Calculations on ReCl6 in R-3, rhombohedral with r2SCAN+rVV10 yield a principal component of the electric field gradient at the rhenium site of -2.40 ×10²¹ V/m², a (Vxx − Vyy)/Vzz at the Re site of 0.00, an unsigned quadrupole coupling constant (QCC) of Re of 112 MHz, a highest-frequency Re NQR line of 33.7 MHz, a principal component of the electric field gradient at the chlorine site of 12.1 ×10²¹ V/m² and a (Vxx − Vyy)/Vzz at the Cl site of 0.12. With DFT-r2SCAN, we obtain for Pt5TaTi2 in Ibam, orthorhombic a principal component of the electric field gradient at the titanium site of 0.66 ×10²¹ V/m², a (Vxx − Vyy)/Vzz at the Ti site of 0.48, an unsigned quadrupole coupling constant (QCC) of Ti of 3.97 MHz, a highest-frequency Ti NQR line of 0.830 MHz and a principal component of the electric field gradient at the tantalum site of 13.3 ×10²¹ V/m². With r2SCAN+U, we obtain for RhFe2Sr3O9 in P-3m1, trigonal a principal component of the electric field gradient at the iron site of 1.31 ×10²¹ V/m², a (Vxx − Vyy)/Vzz at the Fe site of 0.00, a principal component of the electric field gradient at the rhodium site of 0.40 ×10²¹ V/m² and a (Vxx − Vyy)/Vzz at the Rh site of 0.00. Calculations on SrBaO2 in P4/mmm, tetragonal with DFT-r2SCAN yield a principal component of the electric field gradient at the barium site of 0.089 ×10²¹ V/m², a (Vxx − Vyy)/Vzz at the Ba site of 0.00, an unsigned quadrupole coupling constant (QCC) of Ba of 0.508 MHz, a highest-frequency Ba NQR line of 0.254 MHz, a principal component of the electric field gradient at the strontium site of -0.171 ×10²¹ V/m² and a (Vxx − Vyy)/Vzz at the Sr site of 0.00. With DFT-r2SCAN, we obtain for AlGa2Cu2 in Pmmn, orthorhombic a principal component of the electric field gradient at the aluminum site of 1.72 ×10²¹ V/m², a (Vxx − Vyy)/Vzz at the Al site of 0.51, an unsigned quadrupole coupling constant (QCC) of Al of 6.10 MHz and a highest-frequency Al NQR line of 1.75 MHz. With r2SCAN+rVV10, we obtain for TcNa3Cl7 in Cm, monoclinic a principal component of the electric field gradient at the technetium site of 2.87 ×10²¹ V/m², a (Vxx − Vyy)/Vzz at the Tc site of 0.05, an unsigned quadrupole coupling constant (QCC) of Tc of 8.94 MHz and a highest-frequency Tc NQR line of 1.49 MHz. With DFT-r2SCAN, we obtain for CuSc3Y3Te2 in P-62m, hexagonal a principal component of the electric field gradient at the copper site of 2.89 ×10²¹ V/m², a (Vxx − Vyy)/Vzz at the Cu site of 0.00, an unsigned quadrupole coupling constant (QCC) of Cu of 15.4 MHz, a highest-frequency Cu NQR line of 7.68 MHz, a principal component of the electric field gradient at the tellurium site of -9.11 ×10²¹ V/m² and a (Vxx − Vyy)/Vzz at the Te site of 0.00. With DFT-r2SCAN, we obtain for Zn2Cu2PdTi2 in R-3m, rhombohedral a principal component of the electric field gradient at the titanium site of -0.74 ×10²¹ V/m², a (Vxx − Vyy)/Vzz at the Ti site of 0.04, an unsigned quadrupole coupling constant (QCC) of Ti of 4.40 MHz, a highest-frequency Ti NQR line of 0.943 MHz, a principal component of the electric field gradient at the palladium site of 0.69 ×10²¹ V/m² and a (Vxx − Vyy)/Vzz at the Pd site of 0.47. With DFT-r2SCAN, we obtain for Mo2LaO7F in P2/c, monoclinic a principal component of the electric field gradient at the lanthanum site of -5.36 ×10²¹ V/m², a (Vxx − Vyy)/Vzz at the La site of 0.82, an unsigned quadrupole coupling constant (QCC) of La of 26.7 MHz, a highest-frequency La NQR line of 5.31 MHz, a principal component of the electric field gradient at the molybdenum site of 12.1 ×10²¹ V/m² and a (Vxx − Vyy)/Vzz at the Mo site of 0.39. Calculations on RbAg2AuSe2 in Pnnm with r2SCAN+rVV10 yield a principal component of the electric field gradient at the rubidium site of -2.53 ×10²¹ V/m², a (Vxx − Vyy)/Vzz at the Rb site of 0.25, an unsigned quadrupole coupling constant (QCC) of Rb of 8.18 MHz, a highest-frequency Rb NQR line of 4.13 MHz, a principal component of the electric field gradient at the silver site of -11.6 ×10²¹ V/m² and a (Vxx − Vyy)/Vzz at the Ag site of 0.76. Calculations on AgTlSbTe3 in P2_1/m, monoclinic with r2SCAN+rVV10 yield a principal component of the electric field gradient at the thallium site of 2.40 ×10²¹ V/m², a (Vxx − Vyy)/Vzz at the Tl site of 0.28, a principal component of the electric field gradient at the silver site of 1.40 ×10²¹ V/m², a (Vxx − Vyy)/Vzz at the Ag site of 0.72, a principal component of the electric field gradient at the antimony site of 1.80 ×10²¹ V/m² and a (Vxx − Vyy)/Vzz at the Sb site of 0.54. With DFT-r2SCAN, we obtain for BiPtPd6 in P4/mmm, tetragonal a principal component of the electric field gradient at the bismuth site of -1.03 ×10²¹ V/m², a (Vxx − Vyy)/Vzz at the Bi site of 0.00, an unsigned quadrupole coupling constant (QCC) of Bi of 10.5 MHz and a highest-frequency Bi NQR line of 1.75 MHz.